## Ag₂PO₃F (C2/c), V_F center
r2SCAN with HSE06 band edges results
charge-state transition level (1+/0) referenced to the VBM: 1.55 eV
charge-state transition level (1+/0) under the CBM: 1.13 eV
charge-state transition level (0/1-) referenced to the VBM: 1.71 eV
charge-state transition level (0/1-) under the CBM: 0.96 eV

## BaLa2In2O7 (P42/mnm), La on In's site
r2SCAN with HSE06 band edges results
charge-state transition level (1+/0) referenced to the VBM: 0.50 eV
charge-state transition level (1+/0) under the CBM: 3.58 eV

## T2-MgAl₂C₂ (P3̄m1), Al_Mg center
HSE06 hybrid DFT results
charge-state transition level (1+/0) referenced to the VBM: 2.48 eV
charge-state transition level (1+/0) under the CBM: 0.01 eV

## KZn₂(BO₃)Cl₂ (R32), Hᵢ center
HSE06 hybrid DFT results
charge-state transition level (1+/1-) referenced to the VBM: 3.84 eV
charge-state transition level (1+/1-) under the CBM: 1.74 eV

## Cd₄TeSe₂S (I4̄2m), Hᵢ center
HSE06 hybrid DFT results
charge-state transition level (1+/0) referenced to the VBM: 1.54 eV
charge-state transition level (1+/0) under the CBM: 0.02 eV

## pyrite-type RuS₂, N_S center
HSE06 hybrid DFT results
charge-state transition level (1+/0) referenced to the VBM: 0.52 eV
charge-state transition level (1+/0) under the CBM: 1.21 eV
charge-state transition level (0/1-) referenced to the VBM: 0.85 eV
charge-state transition level (0/1-) under the CBM: 0.88 eV

## Bi₂Ge₃O₉ (P6₃/m), Sb_Ge center
DD-RSH-CAM results
charge-state transition level (1+/1-) referenced to the VBM: 3.60 eV
charge-state transition level (1+/1-) under the CBM: 2.31 eV

## C₂H₈NNaO₆P₂ (P1̄), V_H center, lattice site 2i, frac. coords [0.25, 0.92, 0.98]
DD-RSH-CAM results
charge-state transition level (1+/1-) referenced to the VBM: 3.68 eV
charge-state transition level (1+/1-) under the CBM: 6.19 eV